Computed values

With r²SCAN, we obtain for a (001)-oriented Zr₄BN₂ surface [C2/m, #12] a r2SCAN-calculated energy of nondissociative adsorption of H₂O of -1.01 eV.